First-principles data

We ran r2SCAN meta-GGA on Co3Ge2S2 [R-3m] and found that its unit-cell volume (hexagonal axes) is 285.2 Å³ and its number of atoms in the cell is 21. When Ti4Ir2Co [R-3m, rhombohedral] is calculated with DFT (PBEsol), the conventional cell volume (hexagonal axes, Z = 3) is 324.2 Å³. When InAl2Sb2As [P3m1, trigonal] is calculated with revPBE+D3(BJ), the cell volume V is 169.7 Å³ and the number of formula units Z is 1. When AgZnCdTlS4 [Ama2, orthorhombic] is calculated with HSE06 hybrid DFT, the cell volume (32 atoms) is 771.3 Å³. When K3PdAs [Cmcm, orthorhombic] is calculated with DFT (PBE), the unit cell volume is 670.0 Å³, the number of atoms in the cell is 20 and the volume per atom is 33.50 Å³. We ran r2SCAN meta-GGA on Ga3AsTe3 [R3m, rhombohedral] (remark: doubtful: it relaxed to a cell whose proportions differ from the given one's by over 8%) and found that its cell volume (hexagonal axes) is 666.7 Å³, its number of atoms in the cell is 21 and its volume per atom is 31.75 Å³. We ran DFT (PBEsol) on Pb3Sn2CdTe6 [C2/m] and found that its unit cell volume (24 atoms) is 757.0 Å³. When Rb3BiBr6 [P2_1/c, monoclinic] is calculated with DFT (PBE), the cell volume V (20 atoms) is 849.4 Å³. We ran r2SCAN+rVV10 on C24H24MnN2O8 [P-1] and found that its unit cell volume (59 atoms) is 512.1 Å³. When Ag3Cu3AlSn [Pm] is calculated with r2SCAN meta-GGA, the unit cell volume is 124.4 Å³ and the number of formula units Z is 1. We ran DFT (PBEsol) on Ti7FeCo5 [Cm, monoclinic] and found that its unit cell volume is 336.1 Å³, its number of formula units Z is 2 and its volume per atom is 12.93 Å³. When C6H4Se4 [P21/c] is calculated with r2SCAN+D3(BJ), the unit-cell volume is 857.5 Å³ and the number of atoms in the cell is 56.